Calculated properties

SeSnTeZn (No. 186)
functional: rVV10
volume of the conventional unit cell: 249.5 Å³
number of atoms in the cell: 8
volume per atom: 31.18 Å³

C5H10N2O7P2 (P-1)
functional: rVV10
cell volume (Z = 2): 471.3 Å³

NaLa2TaO6 (R3)
functional: MACE-MPA-0+D3(BJ) (machine-learned potential)
volume of the unit cell (hexagonal axes, Z = 3): 431.1 Å³

Ba3Pb2S2Sr3 (No. 115)
functional: PET-OMat-S (machine-learned potential)
volume of the conventional unit cell: 410.4 Å³
number of formula units Z: 1
volume per atom: 41.04 Å³

Sn3ZnO4 (Pm)
functional: rVV10
conventional cell volume (8 atoms): 154.5 Å³
volume per atom: 19.31 Å³

Nb2Ta (No. 139)
functional: MACE-MPA-0 (machine-learned potential)
unit cell volume (Z = 2): 109.8 Å³
volume per atom: 18.30 Å³

Ba2Sr2Zn (No. 139)
functional: PET-OMAD-S (machine-learned potential)
unit cell volume (10 atoms): 450.0 Å³

CdGeMg2O4 (No. 99)
functional: rev-vdW-DF2
volume of the unit cell: 103.4 Å³
number of formula units Z: 1

face-centered cubic hafnium
functional: CHGNet 0.3.0 (machine-learned potential)
unit cell volume: 89.55 Å³
number of atoms in the cell: 4
volume per atom: 22.39 Å³

O4Ra2Sn (No. 139)
functional: r²SCANh
unit cell volume (14 atoms): 242.1 Å³

B3NbO12Ta2 (No. 141)
functional: r²SCAN
unit cell volume (Z = 4): 637.2 Å³

NbSc2Si2 (No. 127)
functional: r²SCAN
cell volume: 179.5 Å³
number of formula units Z: 2